Formula  Space group  Theory  Remark  Result
Ruddlesden-Popper Ca3Ti2O7(100)/rhombohedral CdCN2(01-12)  -  r2SCAN+rVV10 with HSE06 band edges  -  valence offset (film less substrate) -0.606 eV; conduction offset (film less substrate) -0.171 eV
CuAcRaTe3  Cmcm  r2SCAN+rVV10  -  mean Bader charge (Ra) 1.46 e; mean Bader charge (Cu) 0.16 e; mean Bader charge (Ac) 1.89 e; mean Bader charge (Te) -1.17 e
PtPdMg  P63/mmc  r²SCAN  -  electrons per atom (filled shells, Pd 4d) 9.6; band centre from the Fermi level (filled shells, Pd 4d) -2.90 eV; electrons per atom (filled shells, Pt 5d) 9.3; band centre from the Fermi level (filled shells, Pt 5d) -2.81 eV
AlNb2Ta8  P-1  r²SCAN  -  mean Bader basin volume (Ta) 18.3 Å³; mean Bader basin volume (Nb) 17.0 Å³; mean Bader basin volume (Al) 15.5 Å³
a-Ge31S38Te31  -  r2SCAN with HSE06's shift  a learned potential made the glass  refractive index at 1550 nm 2.981
TiFePd4  Cmmm  r²SCAN  -  site moments (Ti) -0.44 μB; site moments (Fe) 3.14 μB
Mg4ScS5  I4/mmm  r²SCAN  -  field gradient Vzz (Sc) 1.40 ×10²¹ V/m²; field gradient's asymmetry (Sc) 0.00; quadrupole coupling size (Sc) 7.46 MHz; highest NQR line (Sc) 1.60 MHz
VMg2O4  I41/amd  HSE06  -  calculated band gap 2.37 eV